orthorhombic Y₂Co₂Cu [Immm, orthorhombic], same cell size and shape as Y₂Ir₂Cu
functional: PBEsol+DMFT
electronic heat capacity coefficient γ: 18.710 mJ/(mol K²)

tetragonal La₂MnPd₃P₄ [P4̄m2, tetragonal]
functional: DFT-r2SCAN
energy above hull: 52 meV/atom
cohesive energy: 4.75 eV/atom
states at Fermi level: 0.32 per eV per atom
unenhanced Sommerfeld coefficient: 7.6 mJ/(mol K²)
density: 7.10 g/cm³

Cu2BS3 [Cc]
functional: DFT-r2SCAN
energy above hull: 2 meV/atom
cohesive energy: 4.22 eV/atom
states at Fermi level: 0.53 per eV per atom
unenhanced Sommerfeld coefficient: 7.50 mJ/(mol K²)
density: 4.28 g/cm³

tetragonal Zr₄Mn [I4/m, tetragonal], double counting: fixed, bands: r2scan, kelvin: 600
functional: r2SCAN+DMFT at 600 K with a fixed double counting
magnetic ions' share of the states at the poorer edge of the gap by DMFT, taken as 0 if there is no gap or a wide band sets it: 0.00 %
electronic heat capacity coefficient by DMFT: 18.0 mJ/(mol K²)

hexagonal Ag₂CoSn [P6₃/mmc, hexagonal]
functional: PBEsol+DMFT
electronic heat capacity coefficient γ: 14.436 mJ/(mol K²)

tetragonal Ti₄MnIr₃ [I4/mmm, tetragonal]
functional: DFT-r2SCAN
energy above hull: 42 meV/atom
cohesive energy: 6.20 eV/atom
states at Fermi level: 0.73 per eV per atom
unenhanced Sommerfeld coefficient: 13.76 mJ/(mol K²)
density: 11.85 g/cm³
formation energy with spin-orbit coupling: -0.776 eV/atom

V5Ga3 [I4/mcm]
functional: DFT-r2SCAN
energy above hull: 9 meV/atom
cohesive energy: 4.27 eV/atom
states at Fermi level: 0.22 per eV per atom
unenhanced Sommerfeld coefficient: 4.16 mJ/(mol K²)
density: 6.82 g/cm³

tetragonal ErBi₂O₄Cl [P4/mmm, tetragonal]
functional: DFT-r2SCAN
isochoric heat capacity (50 K): 47.2 J/(mol K)
isochoric heat capacity (100 K): 93.6 J/(mol K)
isochoric heat capacity (200 K): 145.6 J/(mol K)
isochoric heat capacity (298 K): 169.6 J/(mol K)
isochoric heat capacity (600 K): 191.2 J/(mol K)
isochoric heat capacity (1000 K): 196.0 J/(mol K)

tetragonal TiNiPtZn [I4̄m2, tetragonal]
functional: DFT-r2SCAN
energy above hull: 0.0 meV/atom
cohesive energy: 4.80 eV/atom
states at Fermi level: 0.24 per eV per atom
unenhanced Sommerfeld coefficient: 2.28 mJ/(mol K²)
density: 11.27 g/cm³
formation energy with spin-orbit coupling: -0.668 eV/atom

AsOF [Cc]
functional: r2SCAN+rVV10
vibrational entropy (50 K): 13.5 J/(mol K)
vibrational entropy (100 K): 30.9 J/(mol K)
vibrational entropy (200 K): 59.1 J/(mol K)
vibrational entropy (298 K): 80.7 J/(mol K)
vibrational entropy (600 K): 126.3 J/(mol K)
vibrational entropy (1000 K): 162.9 J/(mol K)

Zr2Co2FeNi [C2/m], on the lattice of Zr2Co2NiPd
functional: PBEsol+DMFT
electronic heat capacity coefficient γ: 34.140 mJ/(mol K²)

orthorhombic Y₂In₃ [Cmce, orthorhombic]
functional: DFT-r2SCAN
energy above hull: 123 meV/atom
cohesive energy: 3.59 eV/atom
states at Fermi level: 0.71 per eV per atom
unenhanced Sommerfeld coefficient: 8.30 mJ/(mol K²)
density: 6.45 g/cm³